{"formula": "IrZn3", "sg": "I4/mmm", "xc": "MS2", "density of states within about 0.2 eV of the Fermi level [states/eV per atom]": 0.309, "mean Fermi velocity [10⁵ m/s]": 6.676}
{"formula": "Al4CuPtY2", "sg": "Amm2", "case": "fixed Sc2PtCuAl4 cell", "xc": "HSE06", "density of states within about 0.2 eV of the Fermi level [states/eV per atom]": 0.201}
{"formula": "ScHfNi", "sg": "P4/nmm", "case": "on the lattice of YHfNi", "xc": "r2SCAN-L", "density of states within about 0.2 eV of the Fermi level [states/eV per atom]": 1.048}
{"formula": "Sn3S5Te", "sg": "P3m1", "case": "on the lattice of Zr3S5Te", "xc": "vdW-DF3-opt1", "density of states within about 0.2 eV of the Fermi level [states/eV per atom]": 0.253}
{"formula": "Ga2Ti2Y", "sg": "I4/mmm", "xc": "PBEsol+SOC", "density of states within about 0.2 eV of the Fermi level [states/eV per atom]": 1.013, "largest spin moment on one atom [μB]": 0.567, "largest orbital moment on one atom, in size [μB]": 0.011}
{"formula": "PtRuScZr", "sg": "F-43m", "case": "+2% (001) biaxial strain", "xc": "LDA (VWN)", "density of states within about 0.2 eV of the Fermi level [states/eV per atom]": 0.646, "mean Fermi velocity [10⁵ m/s]": 4.779}
{"formula": "Co2FeRh", "sg": "Pmm2", "xc": "r²SCAN", "remark": "not the ground state", "density of states within about 0.2 eV of the Fermi level [states/eV per atom]": 0.761, "mean Fermi velocity [10⁵ m/s]": 3.550, "spin polarisation near the Fermi level [%]": -58.80, "largest spin moment on one atom [μB]": 3.129}
{"formula": "Mo2NbSe4Te2", "sg": "P-6m2", "xc": "rev-vdW-DF2", "density of states within about 0.2 eV of the Fermi level [states/eV per atom]": 0.446, "spin polarisation near the Fermi level [%]": -8.29, "largest spin moment on one atom [μB]": 0.234}
{"formula": "K2IrBr6", "sg": "Fm-3m", "case": "(111) surface, 11.7 Å film", "xc": "HSE06", "remark": "doubtful: the cells may be in different spin or electronic states, so their differences needn't come from the stated change", "density of states within about 0.2 eV of the Fermi level [states/eV per atom]": 0.670}
{"formula": "MnSe3V", "sg": "P21/m", "case": "+2.25% (001) biaxial strain", "xc": "rVV10", "density of states within about 0.2 eV of the Fermi level [states/eV per atom]": 0.552, "largest spin moment on one atom [μB]": 3.103, "energy relative to the unstrained cell [meV/atom]": 4.256, "mean in-plane stress, positive in tension [GPa]": 1.494}
{"formula": "AlSi2Y2", "sg": "Immm", "case": "+1% biaxial (001) strain at constant perpendicular cell length", "xc": "SCAN+rVV10", "density of states within about 0.2 eV of the Fermi level [states/eV per atom]": 0.463}
{"formula": "TiSi", "case": "(010) film, about 8 Å thick, with Ta for the outermost Ti", "xc": "WC", "density of states within about 0.2 eV of the Fermi level [states/eV per atom]": 0.708}